Formula & Space group & Theory & Remark & Total spin moment [μB per formula unit] \\
\hline
O3-type sodium chromium disulfide & R-3m & GGA-PBEsol & - & 3.0 \\
cubic Laves phase CuBe2 & - & r²SCAN & - & 0.00 \\
Hg4Ti2Te3S & P-3m1 & r²SCAN & - & 0.00 \\
Gd2W4O15 & P-1 & r²SCAN & the magnetic order is undecided & 0.00 \\
Pb2ZrRuO6 & R3m & GGA-PBEsol & another spin order may be lower & 2.00 \\
Ca2SnGe2 & P4/mbm & r²SCAN & - & 0.00 \\
TaMnFe4Ge2 & R-3m & GGA-PBE & - & 4.01 \\
NaAgFeBr5 & C2/c & r2SCAN+U+rVV10 & - & 0.00 \\
Fe2Co3PtNi2 & Cmmm & r²SCAN & another spin order may be lower & 13.21 \\
Ta12C7N & R3 & r²SCAN & - & 0.00 \\
Sr2MnO3F & P4/nmm & GGA-PBEsol & not the ground state & 4.00 \\
Ca3BN4 & P4/mmm & r²SCAN & - & 0.00 \\
SrMnOF4 & Fdd2 & PBE+U & another spin order may be lower & 3.00 \\
Gd2Pt11 & P6/mmm & GGA-PBE & - & 14.02 \\
BaHg2As2 & I4_1/amd & r²SCAN & - & 0.00 \\
La4Ni3Ge & Pmm2 & r²SCAN & - & 0.00 \\
Fe2PtPd & Pmmm & DFT-LDA & another spin order may be lower & 6.36 \\
Ba4PtSe3 & I4/mmm & r2SCAN+rVV10 & - & 0.00 \\
BiGeS4 & P2/c & r2SCAN+rVV10 & - & 0.00 \\
BiRuFe2O6 & R3 & SCAN & another spin order may be lower & 1.0 \\
AuAt & F-43m & r2SCAN+rVV10 & - & 0.00 \\
MgZnAl2As2Te2 & Pmc2_1 & r²SCAN & - & 0.00 \\
SrAs2P & C2/m & r²SCAN & - & 0.00 \\
Mg3Al2SnTe8 & P-4 & r2SCAN+rVV10 & - & 0.00 \\
ZrPd2P2 & P-3m1 & r²SCAN & - & 0.00 \\
Cs5AgCl4 & P4/mmm & r²SCAN & - & 0.00 \\
Ni2RuIrAl4 & R-3m & r²SCAN & - & 0.74 \\
Ta2Nb5Co6 & R-3m & r²SCAN & - & 0.00 \\
lutetium oxyfluoride & R-3m & r2SCAN+rVV10 & - & 0.00 \\
Zr12Pb5C8 & P6_3/mmc & GGA-PBEsol & - & 0.00 \\
KPdCrF6 & F-43m & r2SCAN+U & - & 5.00 \\
Li4Cu3FeF12 & P-1 & r²SCAN & another spin order may be lower & 7.0 \\